Computed values

Lu3ScPb2Po2 in R3m | r2SCAN | conventional cell volume (hexagonal axes) 709.0 Å³ | number of formula units Z 3